DFT results

- NaLi2Ba3H9 in P-3m1: r2SCAN (remark: without LO-TO splitting) ω_max(Γ) 1174 1/cm
- BaCeO2I in No. 63: r2SCAN+U electron effective mass along c 0.68 mₑ, conduction-band effective mass along a 0.69 mₑ, electron effective mass me* along the b direction 6.3 mₑ